DFT results

Q: What does DFT-r2SCAN give for barium bismuth oxide (Ba3BiO6) [R-3]?
A: The volumetric mass density is 6.44 g/cc.

Q: What does DFT-r2SCAN give for the La-Ir-In compound LaIrIn4 [Cmcm]?
A: The interband contribution to ε_2 at 0.5 eV is 61, the interband contribution to ε_2 at 0.75 eV is 48, the interband contribution to ε_2 at 1 eV is 39, the interband contribution to ε_2 at 1.25 eV is 34, the interband contribution to ε_2 at 1.5 eV is 25 and the interband contribution to ε_2 at 2 eV is 19.